Computed values

## tetragonal Ni3P
r2SCAN results
upper limit of the phonon spectrum: 428 cm^-1
average phonon wavenumber: 228 cm^-1
equivalent Debye temperature for the first phonon frequency moment: 437 K
largest gap in the phonon spectrum: 47 cm^-1
phonon zero-point energy E_ZP: 42.3 meV per atom
isochoric specific heat capacity (298 K): 0.430 kJ/(kg K)

## tetragonal AlLiSe2 [P-4m2]
PBEsol results
remark: doubtful
direction-averaged hole mass m_h (harmonic mean): 0.958 m0